{"formula": "alpha-Ce₂S₃", "case": "absolute temperature 600 K", "xc": "r2SCAN", "cubic anharmonic force as a percentage of the harmonic force at classical thermal displacements": 23, "four-phonon percentage of the total scattering rate of heat-carrying phonons": 10, "percentage of κ_lat carried by phonon coherences": 19}
{"formula": "SrNb4O6", "sg": "P4/mmm", "case": "at 600 K", "xc": "r2SCAN", "cubic anharmonic force as a percentage of the harmonic force at classical thermal displacements": 20, "four-phonon percentage of the total scattering rate of heat-carrying phonons": 22, "percentage of κ_lat carried by phonon coherences": 18}
{"formula": "MgBeO2", "sg": "Pna21", "case": "at 300 K", "xc": "r2SCAN", "cubic anharmonic force as a percentage of the harmonic force at classical thermal displacements": 14, "four-phonon percentage of the total scattering rate of heat-carrying phonons": 5, "percentage of κ_lat carried by phonon coherences": 2}
{"formula": "CuO₆PtW", "sg": "Pc", "case": "absolute temperature 300 K", "xc": "r2SCAN", "cubic anharmonic force as a percentage of the harmonic force at classical thermal displacements": 14, "four-phonon percentage of the total scattering rate of heat-carrying phonons": 6, "percentage of κ_lat carried by phonon coherences": 4}
{"formula": "orthorhombic CuGeO₃", "case": "absolute temperature 300 K", "xc": "r²SCAN+rVV10", "cubic anharmonic force as a percentage of the harmonic force at classical thermal displacements": 16, "four-phonon percentage of the total scattering rate of heat-carrying phonons": 15, "percentage of κ_lat carried by phonon coherences": 2}
{"formula": "ClLi₄N", "sg": "R3̄m", "case": "absolute temperature 300 K", "xc": "r2SCAN", "cubic anharmonic force as a percentage of the harmonic force at classical thermal displacements": 21, "four-phonon percentage of the total scattering rate of heat-carrying phonons": 12, "percentage of κ_lat carried by phonon coherences": 12}
{"formula": "half-Heusler PtSbSc", "case": "absolute temperature 300 K", "xc": "r2SCAN", "cubic anharmonic force as a percentage of the harmonic force at classical thermal displacements": 16, "four-phonon percentage of the total scattering rate of heat-carrying phonons": 4, "percentage of κ_lat carried by phonon coherences": 1}
{"formula": "NiO₄SnZn", "sg": "Imma", "case": "absolute temperature 600 K", "xc": "r²SCAN+U", "cubic anharmonic force as a percentage of the harmonic force at classical thermal displacements": 22, "four-phonon percentage of the total scattering rate of heat-carrying phonons": 8, "percentage of κ_lat carried by phonon coherences": 4}
{"formula": "Mg₁₄MnNiO₁₆", "sg": "P4/mmm", "case": "absolute temperature 300 K", "xc": "r²SCAN+U", "cubic anharmonic force as a percentage of the harmonic force at classical thermal displacements": 13, "four-phonon percentage of the total scattering rate of heat-carrying phonons": 5}
{"formula": "double perovskite Ba₂ErO₆Ru", "case": "absolute temperature 300 K", "xc": "r2SCAN", "cubic anharmonic force as a percentage of the harmonic force at classical thermal displacements": 16, "four-phonon percentage of the total scattering rate of heat-carrying phonons": 14, "percentage of κ_lat carried by phonon coherences": 4}
{"formula": "F₅VY", "sg": "C2/c", "case": "absolute temperature 300 K", "xc": "r²SCAN+U", "cubic anharmonic force as a percentage of the harmonic force at classical thermal displacements": 20, "four-phonon percentage of the total scattering rate of heat-carrying phonons": 22, "percentage of κ_lat carried by phonon coherences": 16}
{"formula": "BCo", "sg": "Pnma", "case": "absolute temperature 300 K", "xc": "r2SCAN", "cubic anharmonic force as a percentage of the harmonic force at classical thermal displacements": 14, "four-phonon percentage of the total scattering rate of heat-carrying phonons": 6, "percentage of κ_lat carried by phonon coherences": 0.00}